| Formula | Symmetry | Functional | Cohesive energy E$_{coh}$ from diffusion quantum Monte Carlo [eV per atom] | lab value |
|---|---|---|---|---|
| zinc-blende BP | F-43m | diffusion Monte Carlo on cohesion (with LDA's fixed nodes) | 5.21 | cohesive energy = 984 kJ/mol (heats of formation) |
| BaZrTe3 | Pnma | diffusion Monte Carlo on cohesion (with LDA's fixed nodes) | 4.57 | - |
| NaMgSb | P4/nmm | diffusion Monte Carlo on cohesion (with LDA's fixed nodes) | 2.37 | - |